Calculated properties

Hf5VRh4 (P4/mmm) by r²SCAN → net moment 0.00 μB per atom